Calculated properties

| compound | symmetry | method | ratio of the lowest phonon gap's upper edge to its lower (1 if there is no gap) by PBEsol | zero-point energy by PBEsol [meV per atom] | vibrational entropy at 298 K by PBEsol [J/(mol K)] | harmonic heat capacity at 298 K by PBEsol [J/(mol K)] |
|---|---|---|---|---|---|---|
| LiRhSe2 | R3m | PBEsol, harmonic | 1.1 | 37.7 | 116.0 | 91.2 |